{"formula": "ordered Sr0.5Ca0.5O2", "sg": "C2", "xc": "r2SCAN, harmonic, at constant volume", "harmonic heat capacity at 298 K by r2SCAN [J/(mol K)]": 61.2}
{"formula": "C2 Co1 Y1", "sg": "Cmcm", "xc": "r²SCAN", "energy above hull [meV/atom]": 38, "cohesive energy [eV/atom]": 6.37, "states at Fermi level [per eV per atom]": 0.11, "unenhanced Sommerfeld coefficient [mJ/(mol K²)]": 1.08, "density [g/cm³]": 6.22}
{"formula": "Fe1 Ni1 Pt2", "sg": "P4/mmm", "xc": "r²SCAN", "energy above hull [meV/atom]": 71, "cohesive energy [eV/atom]": 5.40, "states at Fermi level [per eV per atom]": 0.98, "unenhanced Sommerfeld coefficient [mJ/(mol K²)]": 9.20, "density [g/cm³]": 15.51, "formation energy with spin-orbit coupling [eV/atom]": -0.223, "experiment": "density = 15.39 g/cm³ (ferronickelplatinum, calculated from X-ray cell)"}
{"formula": "Ba2 Ga2 Sr1", "sg": "P-3m1", "xc": "r²SCAN", "energy above hull [meV/atom]": 89, "cohesive energy [eV/atom]": 2.63, "states at Fermi level [per eV per atom]": 0.27, "unenhanced Sommerfeld coefficient [mJ/(mol K²)]": 3.15, "density [g/cm³]": 4.33}
{"formula": "Fe1 Ru1 V14", "sg": "P4/mmm", "xc": "r²SCAN", "energy above hull [meV/atom]": 14, "cohesive energy [eV/atom]": 4.88, "states at Fermi level [per eV per atom]": 1.21, "unenhanced Sommerfeld coefficient [mJ/(mol K²)]": 45.6, "density [g/cm³]": 6.94}
{"formula": "Ag2Au3Ga2", "sg": "C2/m", "xc": "r²SCAN", "energy above hull [meV/atom]": 50, "cohesive energy [eV/atom]": 3.20, "states at Fermi level [per eV per atom]": 0.26, "unenhanced Sommerfeld coefficient [mJ/(mol K²)]": 4.27, "density [g/cm³]": 12.89, "formation energy with spin-orbit coupling [eV/atom]": -0.108}
{"formula": "Co4Ga3Al", "sg": "P4/mmm", "case": "(110) surface, 4.0 Å film", "xc": "PBEsol+DMFT", "electronic heat capacity coefficient γ [mJ/(mol K²)]": 91.20}
{"formula": "Ca3 N3 V1", "sg": "Cmcm", "xc": "r²SCAN", "isochoric heat capacity (50 K) [J/(mol K)]": 16.8, "isochoric heat capacity (100 K) [J/(mol K)]": 62.3, "isochoric heat capacity (200 K) [J/(mol K)]": 116.9, "isochoric heat capacity (298 K) [J/(mol K)]": 140.7, "isochoric heat capacity (600 K) [J/(mol K)]": 163.8, "isochoric heat capacity (1000 K) [J/(mol K)]": 170.8}
{"formula": "molybdenum phosphide (MoP)", "sg": "P-6m2", "xc": "r²SCAN", "vibrational entropy (50 K) [J/(mol K)]": 1.2, "vibrational entropy (100 K) [J/(mol K)]": 7.6, "vibrational entropy (200 K) [J/(mol K)]": 25.6, "vibrational entropy (298 K) [J/(mol K)]": 41.2, "vibrational entropy (600 K) [J/(mol K)]": 72.8, "vibrational entropy (1000 K) [J/(mol K)]": 97.6}
{"formula": "Fe1 Ni3 S4", "sg": "P-43m", "case": "under biaxial strain of +2% in the (001) plane", "xc": "PBEsol+DMFT", "electronic heat capacity coefficient γ [mJ/(mol K²)]": 28.608}
{"formula": "Ni1 Rh1 V2", "sg": "Cmcm", "case": "under uniaxial strain of +1% in the [100] direction", "xc": "PBEsol+DMFT", "electronic heat capacity coefficient γ [mJ/(mol K²)]": 17.280}
{"formula": "Au4 In1 Zr1", "sg": "Cmmm", "xc": "r²SCAN", "energy above hull [meV/atom]": 11, "cohesive energy [eV/atom]": 4.08, "states at Fermi level [per eV per atom]": 0.18, "unenhanced Sommerfeld coefficient [mJ/(mol K²)]": 2.58, "density [g/cm³]": 14.74, "formation energy with spin-orbit coupling [eV/atom]": -0.467}
{"formula": "titanite-type CaGe2O5", "sg": "C2/c", "xc": "r²SCAN", "isochoric heat capacity (50 K) [J/(mol K)]": 15.2, "isochoric heat capacity (100 K) [J/(mol K)]": 52.8, "isochoric heat capacity (200 K) [J/(mol K)]": 112.0, "isochoric heat capacity (298 K) [J/(mol K)]": 144.8, "isochoric heat capacity (600 K) [J/(mol K)]": 181.6, "isochoric heat capacity (1000 K) [J/(mol K)]": 192.8}
{"formula": "As2 Cu1 Ga3 Te2", "sg": "P-4m2", "xc": "r2SCAN+rVV10, harmonic", "top of the phonon spectrum by r2SCAN [cm⁻¹]": 272, "vibrational entropy at 298 K by r2SCAN [J/(mol K)]": 287.2, "most imaginary phonon (negative, or 0 if there is none) by r2SCAN [cm⁻¹]": 0, "root-mean-square displacement of Te along one axis at 0 K by r2SCAN [Å]": 0.0378, "mean frequency of Te's vibrations by r2SCAN [cm⁻¹]": 126, "mean force constant of Te by r2SCAN [N/m]": 148}
{"formula": "Ag1 Cr1 Te4", "sg": "P2/m", "xc": "r2SCAN+rVV10", "energy above hull [meV/atom]": 32, "cohesive energy [eV/atom]": 3.01, "states at Fermi level [per eV per atom]": 0.29, "unenhanced Sommerfeld coefficient [mJ/(mol K²)]": 4.14, "density [g/cm³]": 6.72, "formation energy with spin-orbit coupling [eV/atom]": -0.189}
{"formula": "Ta4Mn3Ru", "sg": "Pmmm", "xc": "r²SCAN", "energy above hull [meV/atom]": 8, "cohesive energy [eV/atom]": 6.18, "states at Fermi level [per eV per atom]": 0.26, "unenhanced Sommerfeld coefficient [mJ/(mol K²)]": 4.80, "density [g/cm³]": 14.14, "formation energy with spin-orbit coupling [eV/atom]": -0.213}
{"formula": "Ag3Au4Ge", "sg": "I4/mmm", "xc": "r²SCAN", "energy above hull [meV/atom]": 84, "cohesive energy [eV/atom]": 3.25, "states at Fermi level [per eV per atom]": 0.27, "unenhanced Sommerfeld coefficient [mJ/(mol K²)]": 5.04, "density [g/cm³]": 14.07, "formation energy with spin-orbit coupling [eV/atom]": 0.025}
{"formula": "Ga1 V1", "sg": "Cmcm", "xc": "PBEsol+DMFT", "electronic heat capacity coefficient γ [mJ/(mol K²)]": 3.786}
{"formula": "Sb3Se4", "sg": "C2/m", "xc": "r2SCAN+rVV10", "energy above hull [meV/atom]": 137, "cohesive energy [eV/atom]": 2.88, "states at Fermi level [per eV per atom]": 0.27, "unenhanced Sommerfeld coefficient [mJ/(mol K²)]": 4.48, "density [g/cm³]": 5.57, "formation energy with spin-orbit coupling [eV/atom]": -0.132}
{"formula": "Al5 Sr3", "sg": "P6_3/mmc", "xc": "r²SCAN", "energy above hull [meV/atom]": 1, "cohesive energy [eV/atom]": 3.21, "states at Fermi level [per eV per atom]": 0.35, "unenhanced Sommerfeld coefficient [mJ/(mol K²)]": 6.56, "density [g/cm³]": 3.13}
{"formula": "Al1 B1 Cr1", "sg": "Cmcm", "xc": "r²SCAN", "energy above hull [meV/atom]": 1, "cohesive energy [eV/atom]": 4.75, "states at Fermi level [per eV per atom]": 0.27, "unenhanced Sommerfeld coefficient [mJ/(mol K²)]": 1.92, "density [g/cm³]": 4.91}
{"formula": "Co4 Pd1 Pt3", "sg": "I4/mmm", "xc": "PBEsol+DMFT", "electronic heat capacity coefficient γ [mJ/(mol K²)]": 226.40}
{"formula": "Au1 In1 Ni1", "sg": "Imma", "xc": "PBEsol+DMFT", "electronic heat capacity coefficient γ [mJ/(mol K²)]": 3.603}
{"formula": "Rh1 Ta4 W1", "sg": "P4/mmm", "xc": "r²SCAN", "energy above hull [meV/atom]": 39, "cohesive energy [eV/atom]": 7.78, "states at Fermi level [per eV per atom]": 0.60, "unenhanced Sommerfeld coefficient [mJ/(mol K²)]": 8.52, "density [g/cm³]": 16.57, "formation energy with spin-orbit coupling [eV/atom]": -0.243}